Simulation summary

crystal  space group  case  functional  result
InAl3Sb2As2  Cm  -  MACE-MPA-0 (machine-learned potential)  lowest optical phonon frequency at Γ (imaginary shown as negative) 45.89 cm^-1
Pt2P3N  P21, no. 4  -  MACE-MPA-0 (machine-learned potential)  lowest optical phonon frequency at Γ (imaginary shown as negative) 91.64 cm^-1
InSbO3  R3m  -  PET-OMat-S (machine-learned potential)  lowest optical phonon frequency at Γ (imaginary shown as negative) 128.8 cm^-1
ordered Hg0.2Zn0.8Te  Imm2, no. 44  -  MACE-MPA-0+D3(BJ) (machine-learned potential)  lowest optical phonon frequency at Γ (imaginary shown as negative) 26.10 cm^-1
C3BrN  P21/m, no. 11  at 2 GPa  PBEsol+D3  lowest optical phonon frequency at Γ (imaginary shown as negative) 57.77 cm^-1
Ba3SiO5  I4/mcm  -  GGA-PBEsol  lowest optical phonon frequency at Γ (imaginary shown as negative) 42.81 cm^-1; mean high-frequency relative permittivity 3.898; orientationally averaged refractive index in the long-wavelength limit 1.974; birefringence Δn (ne − no) -0.015
HfZrTiSe6  P3m1, no. 156  -  rVV10  lowest optical phonon frequency at Γ (imaginary shown as negative) 20.25 cm^-1
Sc2Ru3Ni  R-3m, no. 166  -  PET-OMat-S (machine-learned potential)  lowest optical phonon frequency at Γ (imaginary shown as negative) 102.5 cm^-1